DFT results

We ran r²SCAN on ZrIr<sub>7</sub> (Fm-3m) and found that its L* is 86, its CIE 1976 a* coordinate is -2, its b* value is 6 and its C* (CIELAB color) is 7.

When Sc<sub>2</sub>MnIn (P4/mmm) is calculated with r²SCAN, the L* is 73, the CIE 1976 a* coordinate is -3, the b* value is 3 and the C* (CIELAB color) is 4.

We ran r²SCAN on SrPt<sub>2</sub>GeSb (P2<sub>1</sub>/m) and found that its L* is 79, its CIE 1976 a* coordinate is 0.00, its b* value is 13 and its C* (CIELAB color) is 13.

When Hf<sub>3</sub>NbAl<sub>2</sub>C<sub>2</sub> (P3m1) is calculated with r²SCAN, the L* is 73, the CIE 1976 a* coordinate is 2, the b* value is 1 and the C* (CIELAB color) is 2.

We ran r²SCAN on Pd<sub>7</sub>SnSb<sub>2</sub>As<sub>2</sub> (I4/mmm) and found that its L* is 86, its CIE 1976 a* coordinate is 0.00, its b* value is 3 and its C* (CIELAB color) is 3.

When Y<sub>2</sub>Sc<sub>2</sub>Si<sub>2</sub>N (I4/mmm) is calculated with r²SCAN, the L* is 74, the CIE 1976 a* coordinate is -2, the b* value is 9 and the C* (CIELAB color) is 9.

We ran r²SCAN on Y<sub>3</sub>Pt<sub>3</sub>Al (Cmcm) and found that its L* is 80, its CIE 1976 a* coordinate is -4, its b* value is 14 and its C* (CIELAB color) is 14.

We ran r²SCAN on Zr<sub>2</sub>As (I4/mmm) and found that its L* is 78, its CIE 1976 a* coordinate is 4, its b* value is 7 and its C* (CIELAB color) is 8.

We ran r²SCAN on Ba<sub>2</sub>PdCu<sub>3</sub> (Fmmm) and found that its L* is 73, its CIE 1976 a* coordinate is 1, its b* value is -2 and its C* (CIELAB color) is 3.

When Zr6CoPd2 (P-62m) is calculated with r²SCAN, the L* is 82, the CIE 1976 a* coordinate is -1, the b* value is 5 and the C* (CIELAB color) is 6.

We ran r²SCAN on ScIrGa5 (P4/mmm) and found that its L* is 79, its CIE 1976 a* coordinate is -2, its b* value is 4 and its C* (CIELAB color) is 4.

When Sr<sub>5</sub>LaZn<sub>6</sub> (Cmmm) is calculated with r²SCAN, the L* is 83, the CIE 1976 a* coordinate is -4, the b* value is 7 and the C* (CIELAB color) is 8.

We ran r²SCAN on SrPd<sub>3</sub>O<sub>6</sub> (Cmmm) and found that its L* is 71, its CIE 1976 a* coordinate is -3, its b* value is 1 and its C* (CIELAB color) is 3.

When Zn<sub>15</sub>Ga (P-6m2) is calculated with r²SCAN, the L* is 91, the CIE 1976 a* coordinate is 0.00, the b* value is -4 and the C* (CIELAB color) is 4.

We ran r²SCAN on Ir3Ge7 (Im-3m) and found that its L* is 75, its CIE 1976 a* coordinate is 1, its b* value is -4 and its C* (CIELAB color) is 4.

When Ca2PdAg (P21/m) is calculated with r²SCAN, the L* is 83, the CIE 1976 a* coordinate is 0.00, the b* value is 12 and the C* (CIELAB color) is 12.